{"compound": "zinc-blende SiGe", "space_group": "F-43m", "system": "As on Si's site next to interstitial F, an ordered alloy", "method": "DFT-HSE06", "remark": "As_Si–F_i(+2) can rearrange into a lower defect; shallow levels aren't counted", "upper limit of the stable charge-state range [e]": 2}
{"compound": "CdTe", "system": "F dopant on a Te site (FTe)", "method": "DFT-HSE06", "remark": "shallow levels aren't counted", "upper limit of the stable charge-state range [e]": 1, "most negative stable charge state [e]": -1}
{"compound": "MgO", "space_group": "Fm-3m", "system": "Ti on Mg's site next to a vacancy of O", "method": "DFT-HSE06", "remark": "Ti_Mg–v_O(+4) may not be converged; shallow levels aren't counted", "upper limit of the stable charge-state range [e]": 4}
{"compound": "bixbyite In2O3", "space_group": "#206", "system": "Zn dopant on an In site adjacent to the H interstitial (Zn_In–H_i)", "method": "DFT-HSE06", "remark": "shallow levels aren't counted", "upper limit of the stable charge-state range [e]": 1, "most negative stable charge state [e]": 0}
{"compound": "2H-MoS2", "system": "F dopant on a S site adjacent to a Nb dopant on a Mo site (FS–NbMo)", "method": "DFT-HSE06", "remark": "shallow levels aren't counted", "upper limit of the stable charge-state range [e]": 0, "most negative stable charge state [e]": -1}
{"compound": "4H-SiC", "system": "As dopant on a Si site adjacent to a B dopant on a C site (AsSi–BC)", "method": "DFT-HSE06", "remark": "shallow levels aren't counted", "upper limit of the stable charge-state range [e]": 1, "most negative stable charge state [e]": 0}
{"compound": "rutile TiO2", "system": "H interstitial (H_i)", "method": "DFT-HSE06", "remark": "sensitive to the host's soft mode; shallow levels aren't counted", "upper limit of the stable charge-state range [e]": 1, "most negative stable charge state [e]": 0}
{"compound": "2H-WSe2", "system": "Ta dopant on a W site adjacent to a missing W atom (TaW–VW)", "method": "DFT-HSE06", "remark": "shallow levels aren't counted", "upper limit of the stable charge-state range [e]": 0}
{"compound": "GaAs", "system": "As on the Ga site adjacent to a Sn dopant on a Ga site (AsGa–SnGa)", "method": "DFT-HSE06", "remark": "shallow levels aren't counted", "upper limit of the stable charge-state range [e]": 3, "most negative stable charge state [e]": 0}
{"compound": "alpha-quartz SiO2", "system": "H interstitial adjacent to the H interstitial (H_i–H_i)", "method": "DFT-HSE06", "remark": "H_i–H_i(+2) is lower with its parts further apart; shallow levels aren't counted", "upper limit of the stable charge-state range [e]": 2}
{"compound": "β-Si3N4", "space_group": "P63/m", "system": "B on Si's site next to a vacancy of N", "method": "DFT-HSE06", "remark": "shallow levels aren't counted", "upper limit of the stable charge-state range [e]": 2}